Calculated properties

Compound	Space group	Functional	Result
Co7Ti2	C2/m, monoclinic	MACE-MPA-0 (machine-learned potential)	volume of the conventional unit cell 216.4 Å³; number of formula units Z 2
1T-zirconium disulphide	-	r²SCAN+D3	volume of the conventional unit cell 68.19 Å³; number of atoms in the cell 3
IrCoTi2Sb2	Pm, monoclinic	r²SCAN	volume of the conventional unit cell (24 atoms) 433.0 Å³; volume per atom 18.04 Å³
CuMgSTe	Cc, monoclinic	GGA-PBEsol	volume of the conventional unit cell 360.4 Å³; number of formula units Z 4
RhAl	Cmme	BEEF-vdW	volume of the conventional unit cell (Z = 8) 228.0 Å³
Ni2TiSi2O8	P-1	r²SCAN+U	volume of the conventional unit cell (26 atoms) 279.0 Å³
In3Pd2Ba	Cmcm, orthorhombic	r²SCAN	volume of the conventional unit cell 579.8 Å³; number of atoms in the cell 24; volume per atom 24.16 Å³
Zn2MgCd3Se5Te	Cm, monoclinic	PET-OMAD-S (machine-learned potential)	volume of the conventional unit cell (24 atoms) 642.6 Å³
CoNb2W	R-3m, rhombohedral	PET-OMat-S (machine-learned potential)	volume of the conventional unit cell (hexagonal axes) 193.4 Å³; number of formula units Z 3
SnGe3C6	I-4m2, tetragonal	r²SCAN+rVV10+SOC	volume of the conventional unit cell 227.9 Å³; number of formula units Z 2
eta carbide (Fe2C)	-	r²SCAN	volume of the conventional unit cell 56.76 Å³; number of formula units Z 2
ordered In0.5Ga0.5P0.5Sb0.5	P3m1, trigonal	GGA-PBEsol	volume of the conventional unit cell 107.9 Å³; number of atoms in the cell 4
Zn2CdO3	Cmc21	r²SCAN	volume of the conventional unit cell 317.0 Å³; number of atoms in the cell 24
TiW	Cmmm	GGA-PBEsol	volume of the conventional unit cell (Z = 2) 62.57 Å³
Pt2GeSi	Fm-3m	r²SCAN	volume of the conventional unit cell (16 atoms) 239.9 Å³; volume per atom 14.99 Å³
GaW	I4_1/amd, tetragonal	r²SCAN	volume of the conventional unit cell (16 atoms) 243.2 Å³
InZnMg14	P4/mmm, tetragonal	r²SCAN	volume of the conventional unit cell 350.6 Å³; number of atoms in the cell 16
wurtzite SiGe	-	MACE-MPA-0 (machine-learned potential)	volume of the conventional unit cell 87.48 Å³; number of formula units Z 2
ordered Ba0.5Sr1.5Au2Sn	C2, monoclinic	r²SCAN	volume of the conventional unit cell 564.7 Å³; number of atoms in the cell 20
ordered Si0.5Sn0.5	Imm2, orthorhombic	PET-MAD-S 1.6 (machine-learned potential)	volume of the conventional unit cell (20 atoms) 541.6 Å³; volume per atom 27.08 Å³
LuSbO2	C2/m	optPBE-vdW	volume of the conventional unit cell 138.8 Å³; number of formula units Z 2
VSeF2	R-3m, rhombohedral	r²SCAN+U+rVV10	volume of the conventional unit cell (hexagonal axes, 24 atoms) 381.6 Å³; volume per atom 15.90 Å³
AlY4S6	C2, monoclinic	GGA-PBEsol	volume of the conventional unit cell (22 atoms) 467.9 Å³; volume per atom 21.27 Å³
AlLaSi	I4_1md, tetragonal	GGA-PBEsol	volume of the conventional unit cell (Z = 4) 266.5 Å³
LaNbO4	P21/c	r²SCAN	volume of the conventional unit cell 330.2 Å³; number of formula units Z 4; volume per atom 13.76 Å³
GeSn5C2	Pmm2	r²SCAN	volume of the conventional unit cell (8 atoms) 185.9 Å³; volume per atom 23.23 Å³
green phase CuTm2BaO5	-	r²SCAN	volume of the conventional unit cell 473.0 Å³; number of formula units Z 4
Y5Nb2O12	C2/m	GGA-PBEsol	volume of the conventional unit cell (38 atoms) 499.9 Å³
PdNi2Co3Fe3	P31m, trigonal	GGA-PBEsol	volume of the conventional unit cell 101.0 Å³; number of atoms in the cell 9
Bi3Sb	R-3m, rhombohedral	r²SCAN+D4	volume of the conventional unit cell (hexagonal axes, Z = 6) 840.2 Å³
diamond-cubic germanium	Fd-3m, cubic	Tersoff (force field)	volume of the conventional unit cell (8 atoms) 181.0 Å³; volume per atom 22.63 Å³
hexagonal vanadium disilicide	-	SevenNet-0 (machine-learned potential)	volume of the conventional unit cell 115.2 Å³; number of atoms in the cell 9; volume per atom 12.80 Å³